DFT results

Q: What does r²SCAN with independent particles and HSE06's gap, where absorption reaches 1 per μm give for CuAlGeSiAs4 (I-4) (gap: HSE06, wavelength: 193, thickness: 500) (remark: by direct transitions alone, 0.29 eV above the indirect gap)?
A: The photon energy at which the absorption coefficient reaches 1 μm⁻¹ is 1.58 eV.

Q: What does r²SCAN with independent particles and HSE06's gap, where absorption reaches 1 per μm give for triclinic KTl3Cr2V2Cl10F2 (P1, #1) (gap: HSE06, wavelength: 589, thickness: 500) (remark: 1.32 eV above the gap)?
A: The photon energy at which the absorption coefficient reaches 1 μm⁻¹ is 4.17 eV.